Computed values

Crystal	Symmetry	Case	Theory	Remark	Result
orthorhombic intermetallic Ca3Ag11	Immm	-	DFT-r2SCAN	-	states at the Fermi level 0.32 per eV per atom
orthorhombic Y3MoC3 (yttrium molybdenum carbide)	Cmcm	-	DFT-r2SCAN	-	elastic constant (C44) 67.4 GPa; elastic constant (C55) 57.3 GPa; elastic constant (C66) 74.5 GPa
β-SiB3	-	-	DFT-r2SCAN	-	band gap's slope at 300 K -0.19 meV/K; band gap's zero point shift -158 meV; band gap's shift at 300 K -184 meV; band gap's change from 0 to 300 K -26 meV; mean electronic permittivity 10.30
orthorhombic intermetallic AuSn2	Pbca	isolated P impurity	DFT-r2SCAN	it replaces Sn; with a chemical potential of 0.0 eV for the replaced atom	heat of solution from its element 0.54 eV
orthorhombic Ba4Mn3O7(BO3)	Amm2	-	r2SCAN+U	-	rms displacement at 298 K (Ba, a) 0.072 Å; rms displacement at 298 K (Ba, b) 0.077 Å; rms displacement at 298 K (Ba, c) 0.075 Å; rms displacement at 298 K (Mn, a) 0.056 Å; rms displacement at 298 K (Mn, b) 0.066 Å; rms displacement at 298 K (Mn, c) 0.063 Å
tetragonal RhVO4 (rhodium vanadium oxide)	I4_1md	-	DFT-HSE06	-	calculated least direct gap 1.38 eV
triclinic Mg(AsF6)2	P-1	holes in the valence band	HSE06 + SOC	The holes are so heavy that they may hop rather than move in bands, which the calculation assumes	highest power factor over relaxation time (300 K) 6.3 ×10¹⁰ W/(m K² s); highest power factor over relaxation time (600 K) 6.2 ×10¹⁰ W/(m K² s); highest power factor over relaxation time (900 K) 5.5 ×10¹⁰ W/(m K² s)
Er3Si5 on a N-terminated diamond(111) substrate	-	-	DFT-r2SCAN	-	interface energy 2.78 J/m²
trigonal TlInSiF6	P3m1	-	DFT-r2SCAN	-	distance to the next valence band 1.34 eV
tetragonal BaVO2H	P4/mmm	-	PBEsol+DMFT	-	largest lasting moment of a d shell in the paramagnet 1.931 μB; largest instantaneous moment of a d shell 2.220 μB
monoclinic Tl2Hg3S4 (thallium mercury sulfide)	C2/c	-	LAK	-	formation energy -0.26 eV/atom
tetragonal intermetallic Ti5In2Bi	I4/mmm	-	DFT-r2SCAN	-	field gradient Vzz (In) -11.7 ×10²¹ V/m²; field gradient's asymmetry (In) 0.08; quadrupole coupling size (In) 218 MHz; highest NQR line (In) 36.2 MHz; field gradient Vzz (Bi) 1.60 ×10²¹ V/m²; field gradient's asymmetry (Bi) 0.30
orthorhombic intermetallic Mg3Ir2Ga9	Immm	-	DFT-r2SCAN	-	states at the Fermi level 0.23 per eV per atom
orthorhombic intermetallic Ta2Os5Ga2	Cmcm	-	DFT-r2SCAN	-	shear modulus 126 GPa; Young's modulus 332 GPa
tetragonal intermetallic Ti2MnFe	P4/mmm	P4/mmm chemical order, 33% hetero-pairs	PET-OMat-S (machine-learned potential)	-	energy relative to the Fm-3m order -2.878 meV/atom
tetragonal BaTe2 (barium telluride)	I4/mcm	(112) facet, terminated by half a plane of Ba2Te2, with Te beneath, from the bulk band edges	r2SCAN+rVV10	-	surface ionization energy 3.77 eV
monoclinic Ca4Y3S8 (calcium yttrium sulfide)	C2/m	-	DFT-r2SCAN	-	plasma frequency 2.60 eV; rms Fermi velocity 6.00 ×10⁵ m/s; resistivity times mean free path 44.6 ×10⁻¹⁶ Ω m²; lowest plasma frequency 2.05 eV; highest plasma frequency 3.01 eV; resistivity times mean free path along best axis 33.7 ×10⁻¹⁶ Ω m²
monoclinic Ge(TeO3)2	P2_1/c	Va_Te	r2SCAN with HSE06 band edges	-	zero phonon line (electron capture at charge 0) 3.05 eV; relaxation energy (electron capture at charge 0) 1.87 eV; mean phonon energy (electron capture at charge 0) 58 meV; lower bound on the Huang Rhys factor (electron capture at charge 0) 32.5; classical barrier to nonradiative capture (electron capture at charge 0) 0.19 eV; emission peak if radiative (electron capture at charge 0) 1.18 eV
tetragonal SrZrN2 (strontium zirconium nitride)	I-42d	-	DFT (LDA)	doubtful: it includes the strain energy of another functional's geometry	formation energy -1.55 eV/atom
hexagonal MoTe2(0001) on CaZn2P2(0001)	-	-	r2SCAN+rVV10	-	work of separation 0.38 J/m²; shortest distance across 3.23 Å; interface dipole -0.35 eV
orthorhombic Sr2Pd3As3 (strontium palladium arsenide)	Immm	-	DFT-r2SCAN	-	calculated band gap 0.00 eV
La3YTe6	Pnnm	-	r2SCAN+rVV10	-	mean Bader charge (La) 1.73 e; mean Bader charge (Y) 1.84 e; mean Bader charge (Te) -1.17 e
CoPt3	Pm-3m	-	DFT-r2SCAN	-	mean linear thermal expansion (1000 K) 10.0 ppm/K; mean linear thermal expansion (1300 K) 10.0 ppm/K
monoclinic CoRuSe4 (cobalt ruthenium selenide)	P2_1/c	-	DFT-r2SCAN	-	net magnetic moment 0.17 μB/atom